| formula | symmetry | functional | remark | result |
|---|---|---|---|---|
| CrY2O6 | I-42m | r2SCAN meta-GGA | signs depend on the cell's orientation | ionic contribution to the Pockels coefficient r63 1.88 pm/V; ionic contribution to the Pockels coefficient r41 1.55 pm/V |
| GeB4O7 | Pmn2_1 | r2SCAN meta-GGA | signs depend on the cell's orientation | ionic contribution to the Pockels coefficient r42 3.19 pm/V; ionic contribution to the Pockels coefficient r33 3.33 pm/V; ionic contribution to the Pockels coefficient r51 2.18 pm/V; ionic contribution to the Pockels coefficient r13 2.14 pm/V; ionic contribution to the Pockels coefficient r23 1.91 pm/V |
| Ga2Mg2SrN4 | Cm | r2SCAN meta-GGA | signs depend on the cell's orientation | ionic contribution to the Pockels coefficient r11 -1.48 pm/V; ionic contribution to the Pockels coefficient r31 -1.16 pm/V; ionic contribution to the Pockels coefficient r53 -0.86 pm/V; ionic contribution to the Pockels coefficient r62 1.03 pm/V; ionic contribution to the Pockels coefficient r33 0.87 pm/V; ionic contribution to the Pockels coefficient r21 -0.09 pm/V |
| InSnO2F | P4mm | r²SCAN and r²SCAN+rVV10 | signs depend on the cell's orientation | ionic contribution to the Pockels coefficient r33 2.58 pm/V; ionic contribution to the Pockels coefficient r51 -3.13 pm/V; ionic contribution to the Pockels coefficient r13 0.70 pm/V |
| Ba5OSe4 | I4 | r²SCAN and r²SCAN+rVV10 | signs depend on the cell's orientation | ionic contribution to the Pockels coefficient r51 6.95 pm/V; ionic contribution to the Pockels coefficient r33 -0.43 pm/V; ionic contribution to the Pockels coefficient r13 0.72 pm/V; ionic contribution to the Pockels coefficient r41 -0.40 pm/V |
| Au2CaGeS4 | I222 | r²SCAN and r²SCAN+rVV10 | signs depend on the cell's orientation | ionic contribution to the Pockels coefficient r41 1.06 pm/V; ionic contribution to the Pockels coefficient r52 0.15 pm/V; ionic contribution to the Pockels coefficient r63 -1.81 pm/V |
| ZrSe2 | P6_3mc | r²SCAN and r²SCAN+rVV10 | signs depend on the cell's orientation | ionic contribution to the Pockels coefficient r33 0.17 pm/V; ionic contribution to the Pockels coefficient r51 -1.64 pm/V; ionic contribution to the Pockels coefficient r13 0.06 pm/V |
| ErCsSiS4 | P2_12_12_1 | r²SCAN and r²SCAN+rVV10 | signs depend on the cell's orientation | ionic contribution to the Pockels coefficient r52 0.55 pm/V; ionic contribution to the Pockels coefficient r63 0.17 pm/V; ionic contribution to the Pockels coefficient r41 0.07 pm/V |
| wurtzite ZnTe | - | r²SCAN and r²SCAN+rVV10 | signs depend on the cell's orientation | ionic contribution to the Pockels coefficient r33 -0.17 pm/V; ionic contribution to the Pockels coefficient r13 0.31 pm/V; ionic contribution to the Pockels coefficient r51 0.21 pm/V |
| AgYSe2 | P-42_1m | r2SCAN meta-GGA | signs depend on the cell's orientation | ionic contribution to the Pockels coefficient r41 -0.38 pm/V; ionic contribution to the Pockels coefficient r63 -0.26 pm/V |
| Tl3SbS3 | R3m | r²SCAN and r²SCAN+rVV10 | signs depend on the cell's orientation | ionic contribution to the Pockels coefficient r51 1.46 pm/V; ionic contribution to the Pockels coefficient r33 0.22 pm/V; ionic contribution to the Pockels coefficient r13 0.85 pm/V; ionic contribution to the Pockels coefficient r22 -0.05 pm/V |
| Bi2PdFeZr2 | I-42d | r2SCAN meta-GGA | signs depend on the cell's orientation | ionic contribution to the Pockels coefficient r63 2.37 pm/V; ionic contribution to the Pockels coefficient r41 1.13 pm/V |
| K2ZnP4O12 | Cc | r2SCAN meta-GGA | signs depend on the cell's orientation | ionic contribution to the Pockels coefficient r33 -1.08 pm/V; ionic contribution to the Pockels coefficient r13 0.65 pm/V; ionic contribution to the Pockels coefficient r42 0.52 pm/V; ionic contribution to the Pockels coefficient r21 0.23 pm/V; ionic contribution to the Pockels coefficient r51 0.21 pm/V; ionic contribution to the Pockels coefficient r53 -0.15 pm/V |
| MgCO3 | P321 | r2SCAN meta-GGA | signs depend on the cell's orientation | ionic contribution to the Pockels coefficient r11 -0.15 pm/V; ionic contribution to the Pockels coefficient r41 0.34 pm/V |
| Mg2TiSnO6 | R3 | r2SCAN meta-GGA | signs depend on the cell's orientation | ionic contribution to the Pockels coefficient r33 7.41 pm/V; ionic contribution to the Pockels coefficient r51 1.74 pm/V; ionic contribution to the Pockels coefficient r11 -0.74 pm/V; ionic contribution to the Pockels coefficient r22 -0.65 pm/V; ionic contribution to the Pockels coefficient r13 0.72 pm/V; ionic contribution to the Pockels coefficient r41 -0.36 pm/V |
| SrP | P-62m | r²SCAN and r²SCAN+rVV10 | signs depend on the cell's orientation | ionic contribution to the Pockels coefficient r11 -0.03 pm/V |